Simulation summary

Formula & Space group & Case & Functional & Emission width at 300 K (hole capture at charge -1) [eV] \\
\hline
ordered Cd$_{0.5}$Zn$_{0.5}$GeP$_2$ & I$\bar{4}$ & H in an interstitial position ($\mathrm{H_{i}}$) & r2SCAN with HSE06 band edges & 0.29 \\